Computed values

Compound	Space group	System	Functional	Result
HgN2Ti3	No. 194	-	PBEsol+DMFT at 600 K	magnetic ions' share of the states at the poorer edge of the gap by DMFT, taken as 0 if there is no gap or a wide band sets it 0.00 %
Ti4GeN3	P63/mmc	j: 0.0, double counting: following, bands: pbesol, kelvin: 600	PBEsol+DMFT at 600 K with J = 0 eV	magnetic ions' share of the states at the poorer edge of the gap by DMFT, taken as 0 if there is no gap or a wide band sets it 0.00 %
Ce3CoGe3	Imm2	-	PBEsol+DMFT at 600 K with a fixed double counting and no 4f levels on trivalent Ce	magnetic ions' share of the states at the poorer edge of the gap by DMFT, taken as 0 if there is no gap or a wide band sets it 0.00 %
MnTiTe2	P-3m1	double counting: fixed, bands: pbesol, kelvin: 600	PBEsol+DMFT at 600 K with a fixed double counting	magnetic ions' share of the states at the poorer edge of the gap by DMFT, taken as 0 if there is no gap or a wide band sets it 0.00 %; mean lasting moment of the Mn atoms by DMFT 3.96 μB
B2MnOs2	No. 164	double counting: fixed, kelvin: 600	r2SCAN+DMFT at 600 K with a fixed double counting	magnetic ions' share of the states at the poorer edge of the gap by DMFT, taken as 0 if there is no gap or a wide band sets it 0.00 %